compound & space group & case & functional & remark & solution energy at the solubility limit [eV] & ΔV on adding the solute [Å³ per solute atom] \\
\hline
Ti$_6$Ni$_{16}$Si$_7$ & Fm$\bar{3}$m, cubic & dilute-limit P incorporation & r²SCAN & it replaces Si & -0.10 & -1.7 \\